First-principles data

With SCAN, we obtain for tetragonal CdSnSe₂ in P4/mmm, #123 a volume per atom of 25 Å^3/atom.

Calculations on BaSrB2S5 in P1 with r²SCAN (remark: doubtful) yield a conduction-band effective mass of 1.75 m0.

Calculations on monoclinic CaAc₂CoO₆ in P2₁/c, #14 with r2SCAN+U yield an energy separation to the next valence band of the same spin of 0.00 eV.

With r²SCAN, we obtain for Ir2Zn3 in C2/m an interband ε2 at 0.5 eV of 37, an interband ε2 at 0.75 eV of 41, an interband ε2 at 1 eV of 40, an interband ε2 at 1.25 eV of 35, an interband ε2 at 1.5 eV of 32 and an interband ε2 at 2 eV of 24.

With r²SCAN, we obtain for V6WFe5 in Immm a calculated band gap Eg of 0.0 eV.

Calculations on Sr3Th3PuN8 in R-3m with r2SCAN shifted to the HSE06 gap yield an ordinary refractive index at 589 nm of 2.78 and a c-axis refractive index at 589 nm of 2.44.

Calculations on trigonal K₃Mg₂MnF₉ in P3̄m1, #164 with r2SCAN+U yield a valence band edge splitting ΔEv between spin channels of 2.88 eV and a CBM offset between the two spin channels of 0.34 eV.

With r2SCAN+rVV10 shifted to the HSE06 gap, we obtain for tetragonal FrEuBi in P4/nmm, #129 an ordinary refractive index at 589 nm of 2.60 and a c-axis refractive index at 589 nm of 2.73.

With r2SCAN+rVV10, we obtain for C17H13NO4 in P21 an electron effective mass me* along the a direction of 3.4 m0 and a me*[010] of 11 m0.

Calculations on electrons in trigonal Ba₃HfSn₂O₉ in P3̄m1, #164 with HSE06 with spin–orbit coupling yield a Seebeck coefficient at 900 K and a carrier concentration of 1e+18 cm⁻³ of -489 μV K⁻¹, a Seebeck coefficient at 900 K and a carrier concentration of 1e+19 cm⁻³ of -293 μV K⁻¹ and a Seebeck coefficient at 900 K and a carrier concentration of 1e+20 cm⁻³ of -122 μV K⁻¹.

Calculations on tetragonal Gd₃InO in P4̄m2, #115 with HSE yield a total magnetic moment per atom of 0.0 μB per atom.

Calculations on sulvanite-type copper tantalum sulfide in P4̄3m, #215 with r²SCAN (remark: signs depend on the cell's orientation) yield an electro-optic coefficient r41 of 0.67 pm/V.